With r²SCAN, we obtain for the (100) face of Sr3Mg4In4 in Immm (Sr3Mg4In4-terminated, with Sr3Mg4In4 beneath) a half the trace of the surface stress tensor (tensile positive) of 0.4 N/m.

Calculations on garnet-type La3Lu2Ga3O12 with r²SCAN yield a bulk modulus of 145 GPa.

Calculations on Mn3Sb2S6 in Cmc21 with r²SCAN+rVV10, with PBEsol+U's ε∞ yield a highest zone-centre vibrational frequency including the LO shift of 318 cm^-1 and a greatest of the three principal refractive indices of 3.58.

Calculations on Rb2BaPuO5 in Immm with r²SCAN yield an electron DOS effective mass of 9.4 m_0, an electron effective density of states (Nc) at 300 K of 7.2e+20 cm^-3, a CB1–CB2 separation within the CBM spin channel of 0.09 eV, an effective mass of holes of 13 m_0, a mdh* of 11 m_0 and a VB effective density of states at 300 K of 9.6e+20 cm^-3.

Calculations on mobile electrons in Ag2CdSiTe2Se2 in Fmm2 with HSE06 with spin–orbit coupling yield a max. power factor/τ (T = 300 K) of 2.0 ×10¹⁰ W/(m K² s), a max. power factor/τ (T = 600 K) of 7.6 ×10¹⁰ W/(m K² s) and a max. power factor/τ (T = 900 K) of 16 ×10¹⁰ W/(m K² s).

With r²SCAN, we obtain for CaIr6Ge3Si in P-6m2 a ħω_p (intraband, unscreened) of 3.44 eV, a lowest of the three principal unscreened plasma energies of 3.38 eV, a lowest plasmon energy of 21.60 eV, an absorptance averaged over the solar spectrum in the opaque limit of 47 %, a T_vis of a 10 nm film of 25 % and a width of the hyperbolic region of 0.00 eV.

Calculations on IBrCl in P1 with r²SCAN+rVV10 yield an electron effective mass m* of 7.60 m_0.

Calculations on ordered K0.5Na0.5PuBr4 in P2/m with HSE06 yield a calculated energy band gap of 3.44 eV.

With r²SCAN+U, we obtain for PaNp2O6 in Immm an average Bader charge of Pa of 2.96 e, an average Bader charge of Np of 2.41 e and an average Bader charge of O of -1.30 e.

With r²SCAN, we obtain for Zr2Rh on CdS(0001) an interfacial energy of -1.04 J/m².

With MS-PBEl, we obtain for CeMnCuGe2 in I-4m2 a calculated energy band gap of 0.00 eV.

Calculations on CaPt on amorphous HfO2 with r²SCAN (remark: a learned potential made the glass) yield a vacuum WF of the gate electrode with the dielectric removed of 2.617 eV and an ideal work of separation with unrelaxed surfaces of 2.386 J/m².

With Boltzmann equation in the hybrid HSE06, we obtain for ScV2O6 in Cm a HSE06 BTE fraction of phonon thermal conductivity arising from intermode tunneling at 300 K of 17.43 % and a HSE06-BTE average phonon linewidth normalized by frequency at 300 K of 4.40 %.

Calculations on BaV3(BO3)4 in P1 with r²SCAN+U yield a VB effective density of states at 300 K of 7.2e+20 cm^-3, an energy separation to the next valence band of the same spin of 0.02 eV and an absolute VBM↑–VBM↓ separation of 1.48 eV.

Calculations on C32H16B2Co2O8 in P-1 with rVV10 (remark: doubtful: the result may have an error that comes from the set-up or the analysis) yield a maximum first-shell C–neighbour separation r_max of 1.548 angstrom.

With PBEsol, we obtain for Ti2RhAl5 in Cmmm a lowest zone-center optical phonon frequency (negative if imaginary) of 109.7 cm^-1, an electron-phonon coupling parameter of 0.334 and an electronic MFP λe (T = 300 K) of 6.580 nm.